First-principles data

Crystal, Symmetry, System, Functional, Remark, Surface energy [J/m2]
ScFe6Sn6 (0001), P6/mmm, "terminated by a half-occupied layer of Sn, with Sn beneath", r²SCAN, -, 0.98
Li3PrSb2 (0001), P-3m1, "terminated by a half-occupied layer of Li, with Li and Sb beneath", r²SCAN, -, 0.49
NaCaY2Mn2Zr2O12, Cc, (22-3) surface, r²SCAN, may be polar, 1.29
ReRuOsB6 (001), Pmn2_1, -, r²SCAN, -, 2.81
Li3CaMgPN4 (110), P2_1/m, -, r²SCAN, -, 1.01
SrMoAsO6 (2-1-12), P312, "O-terminated, with O, O and SrMoAs beneath", r2SCAN+U, -, 0.45
Ge3As4 (213), I-42m, -, r²SCAN, -, 0.66
AlSnS2 (11-20), R-3m, thickness t = 3.5 Å, PBEsol, -, 0.34
Cu2Hg3Ga2S2Cl6, C2/c, (11-2) surface, r²SCAN, -, 0.14
beta-Nb2C (10-10), -, thickness t = 10.9 Å, HSE06, doubtful: it includes the strain energy of another functional's geometry, 3.19
breithauptite (NiSb), P63/mmc, "(11-23) surface, no spin", r²SCAN, -, 1.00
HfTi6Mn8Al (310), Pm-3m, -, r²SCAN, -, 1.83